DFT results

1. monoclinic PtS₆V₂ (#12): r²SCAN+rVV10 DOS(EF) (with SOC) 0.19 per eV per atom, SOC-corrected cohesive energy 4.55 eV/atom
2. AcPt3Zn2 (P6/mmm): DFT (r2SCAN) real part of the dielectric function at 633 nm -3.1, imaginary dielectric function ε2(633 nm) 17
3. cubic La₃MgO (#221), neutral magnesium-on-lanthanum antisite defect, 40-atom cell: HSE12 mean density of states in a window of roughly ±0.4 eV centred on EF 0.618 states/eV per atom
4. orthorhombic CrGdNO (#29): DFT (r2SCAN) energy offset ΔE to the next same-spin valence band 0.00 eV
5. α-As₂Cd₃ (#142): AM05 formation energy -0.06 eV/atom [measured: formation enthalpy -41.84 kJ/mol (tetragonal, 298 K)]
6. triclinic OSe₃Te (#1): r²SCAN and r²SCAN+rVV10 (remark: signs depend on the cell's orientation) linear EO (Pockels) coefficient r41 -1.00 pm/V, linear EO (Pockels) coefficient r12 0.99 pm/V, linear EO (Pockels) coefficient r63 -0.49 pm/V, linear EO (Pockels) coefficient r53 -0.48 pm/V, linear EO (Pockels) coefficient r31 -0.36 pm/V, linear EO (Pockels) coefficient r61 0.01 pm/V
7. monoclinic CeK₃Pr₂Se₆ (#12): r²SCAN+rVV10 net magnetisation (Pr-4f moments not included) 1 μB per formula unit, magnetic polarization J without the 4f moments of praseodymium 0.031 T
8. monoclinic BiCa₂F (#14), missing calcium atom, site 4e at 0.04 0.24 0.38, in the growth that favours it most: r²SCAN+rVV10 with HSE06 band edges (remark: further charges may be stable) formation energy E_f of the defect with charge -1 for a Fermi level at the top of the valence band 2.17 eV, formation energy E_f of the defect with charge -2 for a Fermi level at the top of the valence band 2.50 eV